Calculated properties

r2SCAN run on TaNb2SiGe in Pmc21, 4 + 4 superlattice finished: E_form = -0.6 eV per atom
r2SCAN run on SrLa2ZrO6 in R3, no. 146 finished: E_form = -3.6 eV per atom
r2SCAN+rVV10 run on SnSbSe in C2/m, no. 12 finished: E_form = -0.2 eV per atom
HSE06 run on MgZnTl2F6 in Fm-3m, no. 225 finished: E_form = -2.6 eV per atom
r2SCAN+rVV10 run on La9As5O5 in P4/n, no. 85 finished: E_form = -2.6 eV per atom
r2SCAN run on Mo6ZnSi in Pm-3 finished: E_form = -0.2 eV per atom
r2SCAN+D4 run on Zn2SeTe in R3m, no. 160 (remark: doubtful: it includes the strain energy of another functional's geometry) finished: E_form = -0.7 eV per atom
r2SCAN run on ScMoN2 in P63/mmc, no. 194 finished: E_form = -1.2 eV per atom
r2SCAN run on La4B2N5 in C2/m, no. 12 finished: E_form = -1.5 eV per atom
AM05 run on TiNbSiGe in Pmm2, no. 25 (remark: doubtful) finished: E_form = -0.5 eV per atom
r2SCAN+rVV10 run on scheelite-type PWO in I41/a, no. 88 finished: E_form = -2.1 eV per atom; vs experiment: formation enthalpy -1121 kJ/mol (298 K)
r2SCAN+D3(BJ) run on C8H7NO2 in P21, no. 4 finished: E_form = -0.3 eV per atom